- rhombohedral Hf4KCN4 (R-3m): r2SCAN meta-GGA λ_dip (reflectance) 480 nm, dip reflectance 21 %
- Sc5Rh4Pt (P4/mmm): r2SCAN meta-GGA λ_dip (reflectance) 430 nm, dip reflectance 27 %
- orthorhombic calcium silver nitride (Ca7Ag3N2) (Cmmm): r2SCAN meta-GGA λ_dip (reflectance) 720 nm, dip reflectance 22 %
- Li3AuHg2In3 (P-62m): r2SCAN meta-GGA λ_dip (reflectance) 620 nm, dip reflectance 62 %
- tetragonal PtCuGa4 intermetallic (P4/mmm): r2SCAN meta-GGA λ_dip (reflectance) 460 nm, dip reflectance 55 %
- cubic TiPdZnIn intermetallic (F-43m): r2SCAN meta-GGA λ_dip (reflectance) 480 nm, dip reflectance 36 %
- tetragonal Ti2CoCu intermetallic (P4/mmm): r2SCAN meta-GGA λ_dip (reflectance) 610 nm, dip reflectance 44 %
- cubic platinum zirconium bromide (PtZr6Br15) (Im-3m): r²SCAN+rVV10 λ_dip (reflectance) 590 nm, dip reflectance 17 %
- ThZn4 (I4/mmm): r2SCAN meta-GGA λ_dip (reflectance) 600 nm, dip reflectance 55 %
- cubic HfCoNiSn intermetallic (F-43m): r2SCAN meta-GGA λ_dip (reflectance) 620 nm, dip reflectance 40 %
- orthorhombic yttrium zirconium antimonide (Y3ZrSb4) (Cmmm): r²SCAN+rVV10 λ_dip (reflectance) 460 nm, dip reflectance 38 %
- MgNiSn2 (Cmmm): r2SCAN meta-GGA λ_dip (reflectance) 580 nm, dip reflectance 54 %